r²SCAN run on Ir2CrGaO8 (Immm) finished: volume of the unit cell (24 atoms) = 245.8 Å³
GFN1-xTB (tight binding) run on SiSn (Fm-3m) finished: volume of the conventional unit cell = 157.1 Å³, number of formula units Z = 4
BEEF-vdW run on Ta₂W₃Ru₄ (P-3m1, No. 164) finished: volume of the unit cell = 142.9 Å³, number of formula units Z = 1
MS-B86bl run on SiO₂ (Pnma, No. 62) finished: unit cell volume (Z = 4) = 103.7 Å³, volume per atom = 8.642 Å³
GGA-PBEsol run on VIrGa (I4mm, No. 107) finished: volume of the conventional unit cell = 81.56 Å³, number of formula units Z = 2
PET-OMat-S (machine-learned potential) run on ScRhH6 (R-3m) finished: volume of the unit cell (hexagonal axes, 24 atoms) = 176.9 Å³, volume per atom = 7.370 Å³
GGA-PBEsol run on Zn₂Re₂O₇ (Fd-3m, No. 227) finished: conventional cell volume = 1016 Å³, number of formula units Z = 8
GGA-PBEsol run on Rb₂MgFeH₆ (P-3m1, No. 164) finished: cell volume V = 147.0 Å³, number of atoms in the cell = 10, volume per atom = 14.70 Å³
GGA-PBEsol run on GdRhSi (Pnma, No. 62) finished: conventional cell volume (12 atoms) = 212.0 Å³
GGA-PBE run on CdZnCl₄ (I-4, No. 82) finished: cell volume V = 369.7 Å³, number of formula units Z = 2
r²SCAN+SOC run on CaAg3Ga2 (Cmmm) finished: conventional cell volume = 233.8 Å³, number of formula units Z = 2
PET-OMAD-S (machine-learned potential) run on Co₃RuAl₄ (Im-3m, No. 229) finished: volume of the unit cell (16 atoms) = 188.5 Å³, volume per atom = 11.78 Å³